Formula & Symmetry & Case & Method & Remark & Result \\
\hline
La3O3S & #148 & - & r2SCAN & - & phonon entropy at 50 K 15.4 J/(mol K); phonon entropy at 100 K 56.0 J/(mol K); phonon entropy at 200 K 133.7 J/(mol K); phonon entropy at 298 K 191.8 J/(mol K); phonon entropy at 600 K 306.6 J/(mol K); phonon entropy at 1000 K 394.1 J/(mol K) \\
FeCo2Ru5 & #65 & - & PBEsol+DMFT & not the ground state & Sommerfeld constant 32.904 mJ/(mol K²) \\
Sc3Rh2Ag & #123 & - & PBEsol+DMFT & - & Sommerfeld constant 6.834 mJ/(mol K²) \\
In0.64Ge0.3Sn0.06O1.68 glass & - & - & r2SCAN+rVV10 & a learned potential made the glass & phonon entropy at 300 K 2.53 k_B per atom; energy of zero-point motion 67.0 meV per atom \\
Ti5Rh4Cu & #123 & - & r2SCAN & - & formation energy relative to the convex hull 50 meV per atom; cohesive energy (E_coh) 5.55 eV per atom; electronic DOS g(E_F) 0.98 per eV per atom; bare Sommerfeld coefficient 23.1 mJ/(mol K²); volumetric mass density 8.09 g/cm3 \\
SrAl2Ge2O8 & #147 & - & r2SCAN & - & C_V at 50 K 40 J/(mol K); C_V at 100 K 99 J/(mol K); C_V at 200 K 178 J/(mol K); C_V at 298 K 226 J/(mol K); C_V at 600 K 290 J/(mol K); C_V at 1000 K 311 J/(mol K) \\
V10Mo(1 0 0) & #12 & 5.3-Å-thick slab & PBEsol+DMFT & - & Sommerfeld constant 55.75 mJ/(mol K²) \\
PtSe4 & P21/c & - & r2SCAN+rVV10 & - & formation energy relative to the convex hull 64 meV per atom; cohesive energy (E_coh) 3.59 eV per atom; electronic DOS g(E_F) 0.21 per eV per atom; bare Sommerfeld coefficient 2.50 mJ/(mol K²); volumetric mass density 7.46 g/cm3; formation energy E_f calculated with spin–orbit coupling (SOC) -0.197 eV per atom \\
LuY7O12 & #24 & - & r2SCAN & - & phonon entropy at 50 K 20 J/(mol K); phonon entropy at 100 K 88 J/(mol K); phonon entropy at 200 K 254 J/(mol K); phonon entropy at 298 K 400 J/(mol K); phonon entropy at 600 K 710 J/(mol K); phonon entropy at 1000 K 956 J/(mol K) \\
La2MgAu4Ga3 & #115 & - & r2SCAN & - & formation energy relative to the convex hull 35 meV per atom; cohesive energy (E_coh) 3.92 eV per atom; electronic DOS g(E_F) 0.57 per eV per atom; bare Sommerfeld coefficient 13.4 mJ/(mol K²); volumetric mass density 10.12 g/cm3; formation energy E_f calculated with spin–orbit coupling (SOC) -0.768 eV per atom \\
Sc6Cu2Ge & Immm & - & r2SCAN & - & formation energy relative to the convex hull 92 meV per atom; cohesive energy (E_coh) 4.30 eV per atom; electronic DOS g(E_F) 0.79 per eV per atom; bare Sommerfeld coefficient 16.65 mJ/(mol K²); volumetric mass density 4.29 g/cm3 \\
V2CoNi9 & #123 & - & r2SCAN & - & formation energy relative to the convex hull 40 meV per atom; cohesive energy (E_coh) 4.78 eV per atom; electronic DOS g(E_F) 0.41 per eV per atom; bare Sommerfeld coefficient 11.5 mJ/(mol K²); volumetric mass density 8.82 g/cm3 \\
Ni2GaS3 & #9 & - & r2SCAN & - & formation energy relative to the convex hull 48 meV per atom; cohesive energy (E_coh) 4.07 eV per atom; electronic DOS g(E_F) 0.09 per eV per atom; bare Sommerfeld coefficient 1.32 mJ/(mol K²); volumetric mass density 4.43 g/cm3 \\
La2In8Al & #123 & - & r2SCAN & - & formation energy relative to the convex hull 32 meV per atom; cohesive energy (E_coh) 3.19 eV per atom; electronic DOS g(E_F) 0.42 per eV per atom; bare Sommerfeld coefficient 10.9 mJ/(mol K²); volumetric mass density 6.95 g/cm3 \\
InB3O6 & C2 & - & r2SCAN, harmonic & - & edge wavenumber ratio ν_high/ν_low for the first gap in the r2SCAN lattice vibration spectrum (1 in the absence of a gap) 1.07; r2SCAN ZPE 115.8 meV per atom; S_vib(298 K, r2SCAN) 138 J/(mol K) \\
amorphous Si14Ge5Se81 & - & - & r2SCAN+rVV10 & a learned potential made the glass & phonon entropy at 300 K 4.80 k_B per atom; energy of zero-point motion 31.6 meV per atom \\
NbCo4Au & #216 & - & r2SCAN & - & formation energy relative to the convex hull 22 meV per atom; cohesive energy (E_coh) 4.83 eV per atom; electronic DOS g(E_F) 0.97 per eV per atom; bare Sommerfeld coefficient 13.74 mJ/(mol K²); volumetric mass density 11.31 g/cm3; formation energy E_f calculated with spin–orbit coupling (SOC) -0.054 eV per atom \\
CaCoF6 & #148 & - & r2SCAN+U & - & C_V at 50 K 34.4 J/(mol K); C_V at 100 K 75.2 J/(mol K); C_V at 200 K 132.8 J/(mol K); C_V at 298 K 160.8 J/(mol K); C_V at 600 K 188.0 J/(mol K); C_V at 1000 K 195.2 J/(mol K) \\
Y5Ir2Zn & #140 & - & r2SCAN & - & formation energy relative to the convex hull 30 meV per atom; cohesive energy (E_coh) 5.18 eV per atom; electronic DOS g(E_F) 0.69 per eV per atom; bare Sommerfeld coefficient 12.96 mJ/(mol K²); volumetric mass density 7.52 g/cm3; formation energy E_f calculated with spin–orbit coupling (SOC) -0.636 eV per atom \\
Ta4WGeB2 & #140 & - & r2SCAN & - & formation energy relative to the convex hull 0.0 meV per atom; cohesive energy (E_coh) 7.66 eV per atom; electronic DOS g(E_F) 0.22 per eV per atom; bare Sommerfeld coefficient 4.08 mJ/(mol K²); volumetric mass density 15 g/cm3; formation energy E_f calculated with spin–orbit coupling (SOC) -0.665 eV per atom \\
NiBi & - & - & r2SCAN & - & volumetric change from elements to compound -18.82 %; heat of formation (ΔH_form) 4.54 kJ/mol; energy above competing phases 4.54 kJ/mol; Young's modulus 110.900 GPa; incompressibility 101.7 GPa; G 42.1 GPa \\
Ta2Nb5 & #166 & - & PBEsol+DMFT & - & Sommerfeld constant 26.131 mJ/(mol K²) \\
HfZrTiPd4As4 & #6 & - & r2SCAN & - & formation energy relative to the convex hull 29 meV per atom; cohesive energy (E_coh) 4.88 eV per atom; electronic DOS g(E_F) 0.13 per eV per atom; bare Sommerfeld coefficient 3.3 mJ/(mol K²); volumetric mass density 8.90 g/cm3; formation energy E_f calculated with spin–orbit coupling (SOC) -0.821 eV per atom \\
YTiRuO6 & #14 & - & a learned potential, harmonic, at constant volume, without any electrons' part, on a structure that the potential relaxed and DFT didn't & - & lattice specific heat C_v at 298 K (harmonic phonons, ML potential) 167.4 J/(mol K) \\
Nb3WB4 & #6 & - & r2SCAN & - & formation energy relative to the convex hull 0.0 meV per atom; cohesive energy (E_coh) 7.25 eV per atom; electronic DOS g(E_F) 0.27 per eV per atom; bare Sommerfeld coefficient 5.12 mJ/(mol K²); volumetric mass density 9.44 g/cm3; formation energy E_f calculated with spin–orbit coupling (SOC) -0.740 eV per atom \\
Au8Ga2Sn & #12 & - & r2SCAN & - & formation energy relative to the convex hull 34 meV per atom; cohesive energy (E_coh) 3.38 eV per atom; electronic DOS g(E_F) 0.35 per eV per atom; bare Sommerfeld coefficient 9.1 mJ/(mol K²); volumetric mass density 14.32 g/cm3; formation energy E_f calculated with spin–orbit coupling (SOC) -0.074 eV per atom \\
YRu2SiC & #63 & - & a learned potential, harmonic, at constant volume, without any electrons' part, on a structure that the potential relaxed and DFT didn't & - & lattice specific heat C_v at 298 K (harmonic phonons, ML potential) 104.5 J/(mol K) \\
Ag7Ga5 & #12 & - & r2SCAN & - & formation energy relative to the convex hull 40 meV per atom; cohesive energy (E_coh) 2.83 eV per atom; electronic DOS g(E_F) 0.27 per eV per atom; bare Sommerfeld coefficient 7.8 mJ/(mol K²); volumetric mass density 8.99 g/cm3 \\
LaAgSi & #71 & - & r2SCAN & - & formation energy relative to the convex hull 24 meV per atom; cohesive energy (E_coh) 4.42 eV per atom; electronic DOS g(E_F) 0.20 per eV per atom; bare Sommerfeld coefficient 1.41 mJ/(mol K²); volumetric mass density 6.44 g/cm3 \\
BaGeAs & #187 & - & r2SCAN+rVV10 & - & formation energy relative to the convex hull 166 meV per atom; cohesive energy (E_coh) 3.88 eV per atom; electronic DOS g(E_F) 0.40 per eV per atom; bare Sommerfeld coefficient 2.85 mJ/(mol K²); volumetric mass density 5.50 g/cm3 \\
Cs2MoBrCl5 & #107 & - & r2SCAN+U+rVV10 & - & phonon entropy at 50 K 71.1 J/(mol K); phonon entropy at 100 K 162.9 J/(mol K); phonon entropy at 200 K 289.8 J/(mol K); phonon entropy at 298 K 373.5 J/(mol K); phonon entropy at 600 K 525.6 J/(mol K); phonon entropy at 1000 K 639.9 J/(mol K) \\
LaMg6Cu6 & Immm & - & r2SCAN & - & formation energy relative to the convex hull 56 meV per atom; cohesive energy (E_coh) 2.97 eV per atom; electronic DOS g(E_F) 0.48 per eV per atom; bare Sommerfeld coefficient 14.8 mJ/(mol K²); volumetric mass density 4.98 g/cm3 \\